According to PBEsol+DMFT, CrAg3 (I4/mmm, #139) has a largest long-lived d-shell local moment in the paramagnetic state of 4.560 Bohr magnetons and a largest equal-time local magnetic moment of any d shell of 4.612 Bohr magnetons.
At the PBEsol+DMFT level, Li replacing Mn in L12 MnNi3 (Pm-3m, #221) (1 in 8) shows a largest long-lived d-shell local moment in the paramagnetic state of 3.475 Bohr magnetons and a largest equal-time local magnetic moment of any d shell of 3.650 Bohr magnetons.
According to PBEsol+DMFT, TmMn2Sn2 (I4/mmm) has a largest long-lived d-shell local moment in the paramagnetic state of 3.053 Bohr magnetons and a largest equal-time local magnetic moment of any d shell of 3.318 Bohr magnetons.
According to PBEsol+DMFT, Mg2CdCo4O7 (R3m, #160) has a largest long-lived d-shell local moment in the paramagnetic state of 2.856 Bohr magnetons and a largest equal-time local magnetic moment of any d shell of 2.881 Bohr magnetons.
According to PBEsol+DMFT, RuCuAl2 (Cmme, #67) has a largest long-lived d-shell local moment in the paramagnetic state of 0.137 Bohr magnetons, a largest equal-time local magnetic moment of any d shell of 1.389 Bohr magnetons and a mass enhancement factor of 1.144.